First-principles data

compound & symmetry & method & result \\
\hline
cubic TaAl & #221 & PBE & unit-cell volume 33.45 Å³; number of atoms in the cell 2; volume per atom 16.72 Å³ \\
monoclinic Ba2Pd6GaSi & #12 & r2SCAN & volume of the conventional unit cell 428.4 Å³; number of atoms in the cell 20 \\
orthorhombic Mg2CdZnTe3Se & #25 & r2SCAN & unit cell volume 247.2 Å³; number of formula units Z 1 \\
monoclinic Ta2WCN2 & #8 & PET-MAD-S 1.6 (machine-learned potential) & unit cell volume (12 atoms) 128.9 Å³ \\